compound  symmetry  theory  surface energy [J/m2]
(11-20)-oriented rhombohedral AsHgInSe surface  #160  r2SCAN+rVV10  0.48